Calculated properties

At the r2SCAN+D4 level, ordered ScOI0.5Cl0.5 (Pmm2) shows an energy cost of exfoliation per unit area (ΔE_exf) of 11.2 meV/Å^2.
At the r2SCAN+rVV10 level, AgVP2Se6 (C2) shows an energy cost of exfoliation per unit area (ΔE_exf) of 15.3 meV/Å^2.
According to r2SCAN+rVV10, I2La2Te (R-3m) has an energy cost of exfoliation per unit area (ΔE_exf) of 12.3 meV/Å^2.
According to vdW-DF3-opt2, NbOBr2 (C2) has an energy cost of exfoliation per unit area (ΔE_exf) of 15.3 meV/Å^2.
According to r2SCAN+D4, AlSe3Si (P-31m) has an energy cost of exfoliation per unit area (ΔE_exf) of 14.0 meV/Å^2.
At the r2SCAN+rVV10 level, Cl2NbSTe (Cm) shows an energy cost of exfoliation per unit area (ΔE_exf) of 15.1 meV/Å^2.
At the r2SCAN+rVV10 level, bismuth tellurochloride (P63mc) shows an energy cost of exfoliation per unit area (ΔE_exf) of 15.9 meV/Å^2.
At the r2SCAN+rVV10 level, BeBrH2N (P2221) shows an energy cost of exfoliation per unit area (ΔE_exf) of 12.4 meV/Å^2.
At the r2SCAN+D4 level, O7SeTe2 (Pmn21) shows an energy cost of exfoliation per unit area (ΔE_exf) of 40.3 meV/Å^2 and an exfoliation energy E_exf (dispersion term omitted) of 26.8 meV/Å^2.
At the PBE level, Hg2GeSe4 (I-42m) shows an energy cost of exfoliation per unit area (ΔE_exf) of 2.5 meV/Å^2.
According to vdW-DF-cx, ilmenite-type O3SnTi has an energy cost of exfoliation per unit area (ΔE_exf) of 14.4 meV/Å^2.
According to r2SCAN+rVV10, technetium trichloride (C2/m) has an energy cost of exfoliation per unit area (ΔE_exf) of 15.4 meV/Å^2.